Calculated properties

magnesium silicide (Mg2Si) [Fm-3m] | WC | conventional cell volume: 257.0 Å³ | number of atoms in the cell: 12